First-principles data

r²SCAN gives orthorhombic BaCu3Al2 (Cmmm, No. 65) a cell volume V of 221.9 Å³ and a number of formula units Z of 2.

r2SCAN+U gives Ag2BiNi2V2O8(AsO4) (I41/acd) a cell volume V of 1947 Å³ and a number of atoms in the cell of 160.

BLYP gives monoclinic Al2AsN (Cm, No. 8) a cell volume V (24 atoms) of 390.0 Å³.

r2SCAN+rVV10 gives monoclinic K2BaThSe4 (P2/m, No. 10) a cell volume V of 266.0 Å³ and a number of atoms in the cell of 8.

PET-OMAD-S (machine-learned potential) gives hexagonal KBaSb (P63/mmc, No. 194) a cell volume V (Z = 2) of 224.9 Å³.

r2SCAN+rVV10 gives monoclinic Ir2SiO7 (P21, No. 4) a cell volume V of 240.4 Å³, a number of atoms in the cell of 20 and a volume per atom of 12.02 Å³.

CHGNet 0.3.0 (machine-learned potential) gives hexagonal Nb5MoN6 (P-6m2, No. 187) a cell volume V of 128.7 Å³, a number of atoms in the cell of 12 and a volume per atom of 10.73 Å³.

r²SCAN predicts that TiNi5Ga2 (I4/mmm) has a cell volume V of 186.7 Å³, a number of formula units Z of 2 and a volume per atom of 11.67 Å³.

r2SCAN+rVV10 gives Ba2H2Po (I4/mmm) a cell volume V (Z = 2) of 273.6 Å³ and a volume per atom of 27.36 Å³.

PET-MAD-S 1.6 (machine-learned potential) predicts that orthorhombic BaNiO2 (Cmcm, No. 63) has a cell volume V (16 atoms) of 250.0 Å³ and a volume per atom of 15.62 Å³.

MACE-MPA-0 (machine-learned potential) gives rutile NiF2 (P42/mnm) a cell volume V (6 atoms) of 68.01 Å³.

r²SCAN gives SrRhN (P42/mmc) a cell volume V (6 atoms) of 110.3 Å³ and a volume per atom of 18.39 Å³.